Computed values

Crystal; Symmetry; Functional; Result
W2Ni5Pt5; C2/m; r²SCAN; "field gradient Vzz (W) 6.09 ×10²¹ V/m²; field gradient's asymmetry (W) 0.77"
Ba4SbOTe; Cmcm; r2SCAN+rVV10; "field gradient Vzz (Sb) 4.34 ×10²¹ V/m²; field gradient's asymmetry (Sb) 0.77; quadrupole coupling size (Sb) 57.0 MHz; highest NQR line (Sb) 15.6 MHz; field gradient Vzz (O) 3.20 ×10²¹ V/m²; field gradient's asymmetry (O) 0.11"
CsPaAt6; R-3m; r2SCAN+rVV10; "field gradient Vzz (Cs) -0.77 ×10²¹ V/m²; field gradient's asymmetry (Cs) 0.06; quadrupole coupling size (Cs) 0.064 MHz; highest NQR line (Cs) 0.014 MHz; field gradient Vzz (Pa) 6.05 ×10²¹ V/m²; field gradient's asymmetry (Pa) 0.01"
CsPbTa6Cl18; P-31c; r²SCAN; "field gradient Vzz (Cs) 3.80 ×10²¹ V/m²; field gradient's asymmetry (Cs) 0.00; quadrupole coupling size (Cs) 0.316 MHz; highest NQR line (Cs) 0.068 MHz; field gradient Vzz (Pb) -0.107 ×10²¹ V/m²; field gradient's asymmetry (Pb) 0.00"
Ca4Ga2Si5; P2/m; r²SCAN; "field gradient Vzz (Ga) 6.21 ×10²¹ V/m²; field gradient's asymmetry (Ga) 0.68; quadrupole coupling size (Ga) 25.7 MHz; highest NQR line (Ga) 13.8 MHz"
Y5IrIn2; Pnma; r²SCAN; "field gradient Vzz (In) 12.9 ×10²¹ V/m²; field gradient's asymmetry (In) 0.07; quadrupole coupling size (In) 241 MHz; highest NQR line (In) 40.1 MHz"
LaZn3P3; P63/m; r²SCAN; "field gradient Vzz (La) -12.3 ×10²¹ V/m²; field gradient's asymmetry (La) 0.00; quadrupole coupling size (La) 61.5 MHz; highest NQR line (La) 13.2 MHz; field gradient Vzz (Zn) 11.8 ×10²¹ V/m²; field gradient's asymmetry (Zn) 0.10"
Sr2AgIrO6; P-1; r²SCAN; field gradient Vzz (Ag) -5.55 ×10²¹ V/m²
SrIrGe2Si; I4mm; r²SCAN; "field gradient Vzz (Sr) 2.35 ×10²¹ V/m²; field gradient's asymmetry (Sr) 0.00; quadrupole coupling size (Sr) 17.3 MHz; highest NQR line (Sr) 2.88 MHz; field gradient Vzz (Ge) 15.7 ×10²¹ V/m²; field gradient's asymmetry (Ge) 0.13"
ScPt; Pnma; r²SCAN; "field gradient Vzz (Sc) 2.39 ×10²¹ V/m²; field gradient's asymmetry (Sc) 0.66; quadrupole coupling size (Sc) 12.7 MHz; highest NQR line (Sc) 2.60 MHz"
Ca3MgSn12; P4/mmm; r²SCAN; "field gradient Vzz (Mg) -0.10 ×10²¹ V/m²; field gradient's asymmetry (Mg) 0.00; quadrupole coupling size (Mg) 0.468 MHz; highest NQR line (Mg) 0.141 MHz"
La2CoIr4P3; P-4m2; r²SCAN; "field gradient Vzz (La) -2.22 ×10²¹ V/m²; quadrupole coupling size (La) 11.1 MHz; highest NQR line (La) 2.37 MHz; field gradient Vzz (Co) -5.86 ×10²¹ V/m²; field gradient's asymmetry (Co) 0.00"
ZrTi2Ga; P4/mmm; r²SCAN; "field gradient Vzz (Zr) 0.85 ×10²¹ V/m²; field gradient's asymmetry (Zr) 0.00; quadrupole coupling size (Zr) 3.63 MHz; highest NQR line (Zr) 1.09 MHz; field gradient Vzz (Ti) -2.43 ×10²¹ V/m²; field gradient's asymmetry (Ti) 0.25"
La2MnAlO6; P4/mmm; r2SCAN+U; "field gradient Vzz (La) 0.34 ×10²¹ V/m²; field gradient's asymmetry (La) 0.00; quadrupole coupling size (La) 1.70 MHz; highest NQR line (La) 0.364 MHz; field gradient Vzz (Al) -1.27 ×10²¹ V/m²; field gradient's asymmetry (Al) 0.00"
KCdAsO4; R-3; r²SCAN; "field gradient Vzz (As) -6.18 ×10²¹ V/m²; field gradient's asymmetry (As) 0.00; quadrupole coupling size (As) 46.5 MHz; highest NQR line (As) 23.2 MHz"
wurtz-kesterite Li2ZnGeSe4; -; r²SCAN; "field gradient Vzz (Zn) -0.92 ×10²¹ V/m²; field gradient's asymmetry (Zn) 0.65; quadrupole coupling size (Zn) 2.72 MHz; highest NQR line (Zn) 0.761 MHz; field gradient Vzz (Ge) 0.61 ×10²¹ V/m²; field gradient's asymmetry (Ge) 0.63"
BaCaMnF7; P21/c; r2SCAN+U; "field gradient Vzz (Ba) 7.74 ×10²¹ V/m²; field gradient's asymmetry (Ba) 0.56; quadrupole coupling size (Ba) 44.2 MHz; highest NQR line (Ba) 23.2 MHz; field gradient Vzz (Ca) 2.59 ×10²¹ V/m²; field gradient's asymmetry (Ca) 0.41"
CaAg2InF8; P2/m; r²SCAN; "field gradient Vzz (In) 9.14 ×10²¹ V/m²; field gradient's asymmetry (In) 0.96; quadrupole coupling size (In) 171 MHz; highest NQR line (In) 26.2 MHz"
NaBa2LaF8; I-4m2; r²SCAN; "field gradient Vzz (Na) -0.146 ×10²¹ V/m²; field gradient's asymmetry (Na) 0.00; quadrupole coupling size (Na) 0.366 MHz; highest NQR line (Na) 0.183 MHz; field gradient Vzz (La) -1.15 ×10²¹ V/m²; field gradient's asymmetry (La) 0.00"
Sr2BiAlO6; P21/c; r²SCAN; "field gradient Vzz (Sr) -3.93 ×10²¹ V/m²; field gradient's asymmetry (Sr) 0.58; quadrupole coupling size (Sr) 29.0 MHz; highest NQR line (Sr) 4.70 MHz; field gradient Vzz (Bi) 1.52 ×10²¹ V/m²; field gradient's asymmetry (Bi) 0.18"
Pb2ScPaS6; R3; r2SCAN+rVV10; "field gradient Vzz (Sc) 0.58 ×10²¹ V/m²; field gradient's asymmetry (Sc) 0.00; quadrupole coupling size (Sc) 3.09 MHz; highest NQR line (Sc) 0.662 MHz; field gradient Vzz (Pa) 5.86 ×10²¹ V/m²; field gradient's asymmetry (Pa) 0.00"
ordered NaI0.5Cl0.5; R-3m; r2SCAN+rVV10; "field gradient Vzz (Na) 0.065 ×10²¹ V/m²; field gradient's asymmetry (Na) 0.00; quadrupole coupling size (Na) 0.163 MHz; highest NQR line (Na) 0.082 MHz; field gradient Vzz (I) 9.39 ×10²¹ V/m²; field gradient's asymmetry (I) 0.00"
LiTlSnSe2; C2/m; r2SCAN+rVV10; "field gradient Vzz (Sn) -12.5 ×10²¹ V/m²; field gradient's asymmetry (Sn) 0.13"
DyNi2Ge2; I4/mmm; r²SCAN; "field gradient Vzz (Ni) 0.63 ×10²¹ V/m²; field gradient's asymmetry (Ni) 0.00; quadrupole coupling size (Ni) 2.48 MHz; highest NQR line (Ni) 1.24 MHz; field gradient Vzz (Ge) 7.63 ×10²¹ V/m²; field gradient's asymmetry (Ge) 0.00"
PdCu5Zn4; C2/m; r²SCAN; "field gradient Vzz (Pd) -3.40 ×10²¹ V/m²; field gradient's asymmetry (Pd) 0.07; quadrupole coupling size (Pd) 54.3 MHz; highest NQR line (Pd) 16.3 MHz"
Ba2AgAu6Ga; R-3m; r²SCAN; "field gradient Vzz (Ga) 6.90 ×10²¹ V/m²; field gradient's asymmetry (Ga) 0.00; quadrupole coupling size (Ga) 28.5 MHz; highest NQR line (Ga) 14.3 MHz"
AgZnGaTe3; Cm; r2SCAN+rVV10; "field gradient Vzz (Ag) 2.25 ×10²¹ V/m²; field gradient's asymmetry (Ag) 0.68; field gradient Vzz (Zn) 1.34 ×10²¹ V/m²; field gradient's asymmetry (Zn) 0.73; quadrupole coupling size (Zn) 3.95 MHz; highest NQR line (Zn) 1.09 MHz"
CaCoRuO6; P312; r2SCAN+U; "field gradient Vzz (O) -4.05 ×10²¹ V/m²; field gradient's asymmetry (O) 0.68; quadrupole coupling size (O) 2.51 MHz; highest NQR line (O) 0.699 MHz"
RbPbHgBr5; C2/c; r2SCAN+rVV10; "field gradient Vzz (Rb) 3.58 ×10²¹ V/m²; field gradient's asymmetry (Rb) 0.08; quadrupole coupling size (Rb) 11.5 MHz; highest NQR line (Rb) 5.78 MHz; field gradient Vzz (Pb) -18.8 ×10²¹ V/m²; field gradient's asymmetry (Pb) 0.04"
Li2BaMnV2O8; P-3; r2SCAN+U; "field gradient Vzz (V) 1.74 ×10²¹ V/m²; field gradient's asymmetry (V) 0.00; quadrupole coupling size (V) 2.19 MHz; highest NQR line (V) 0.470 MHz"
Ti2Mn2RhIrGe2; P-4m2; r²SCAN; "field gradient Vzz (Ge) 0.33 ×10²¹ V/m²; field gradient's asymmetry (Ge) 0.99; quadrupole coupling size (Ge) 1.57 MHz; highest NQR line (Ge) 0.239 MHz"
FeSnF6·6H2O; R-3; r2SCAN+U+rVV10; "field gradient Vzz (Fe) -20.7 ×10²¹ V/m²; field gradient's asymmetry (Fe) 0.00; field gradient Vzz (Sn) -0.41 ×10²¹ V/m²; field gradient's asymmetry (Sn) 0.00; field gradient Vzz (O) -14.7 ×10²¹ V/m²; field gradient's asymmetry (O) 0.67"